DFT-HSE06 run on ZrTi3O8 (space group Cm) finished: unit-cell volume (24 atoms) = 301.1 Å³
r²SCAN+rVV10 run on Sc5SiS4 (space group I4/m) finished: unit-cell volume (20 atoms) = 362.6 Å³, volume per atom = 18.13 Å³
MACE-MPA-0 (machine-learned potential) run on Nb4Sb2O (space group P-6m2) (remark: doubtful: it relaxed to a cell whose proportions differ from the given one's by over 8%) finished: unit cell volume = 133.6 Å³, number of formula units Z = 1
MACE-MPA-0 (machine-learned potential) run on NbTiO4 (space group P4/mmm) finished: unit cell volume = 61.21 Å³, number of formula units Z = 1
DFT-PBEsol run on Mg5Zn (space group P2/m) finished: volume of the conventional unit cell = 249.4 Å³, number of formula units Z = 2
DFT-PBEsol run on zeta-Fe2N-type W2C finished: unit cell volume = 147.6 Å³, number of atoms in the cell = 12, volume per atom = 12.30 Å³
DFT-HSE06 run on BaYAu2 (space group P4/mmm) finished: conventional cell volume = 108.6 Å³, number of atoms in the cell = 4
DFT-r2SCAN run on Zr2PbC MAX phase finished: conventional cell volume (8 atoms) = 149.4 Å³, volume per atom = 18.68 Å³